DFT results

r2SCAN+rVV10 run on Cl8KPuSr2 (P2/m, No. 10) finished: magnetic moment = 5.00 μB/formula unit
r²SCAN run on SrRu2TiO6 (P4/mmm) (remark: another spin order may be lower) finished: net moment = 3.97 μB/formula unit
GGA-PBEsol run on CoNi3B2 (Fmm2) (remark: other calculations of this phase find no net moment) finished: net moment per formula unit = 0.86 μB
r²SCAN run on vacancy-ordered double perovskite Cl6Rb2Te (Fm-3m, No. 225) finished: total magnetic moment = 0.00 μB per formula unit
r2SCAN+U run on Fe3Mn12NaNiO36W6 (P1, No. 1) finished: total magnetic moment = 43.00 μB per formula unit
GGA-PBE run on B2Cr2Si3V2 (Cmmm, No. 65) finished: total moment μ_tot = 0.00 μB per formula unit
r²SCAN run on PaIr (Cmcm) finished: total spin moment = 0.00 μB/formula unit
r2SCAN+U run on Li5VO2F4 (P-3m1) (remark: the magnetic order is undecided) finished: total spin moment = 0.00 μB per formula unit
r2SCAN+U+rVV10 run on FO5Sb3Zn (Cc, No. 9) finished: net magnetic moment = 0.00 μB/formula unit
r²SCAN run on C2Nb2O9 (C2/m, No. 12) finished: net magnetic moment = 0.00 μB/formula unit
r²SCAN run on Ba2Cu2S5U (C2/m, No. 12) finished: M_tot per f.u. = 2.0 μB
HSE06 run on CoFeMnSi (F-43m, No. 216) (remark: doubtful) finished: net moment = 4.01 μB/formula unit
r²SCAN run on O3TaZn (P-1, No. 2) finished: net moment = 0.00 μB/formula unit
GGA-PBEsol run on BaLaNiO6Sb (Cm, No. 8) (remark: another spin order may be lower) finished: magnetic moment = 2.0 μB per formula unit
r²SCAN run on Ni3PtRh3 (R-3, No. 148) finished: total magnetic moment per formula unit = 5.24 μB
r2SCAN+U run on IrNiO6Sr2 (C2/m, No. 12) finished: net moment = 0.00 μB/formula unit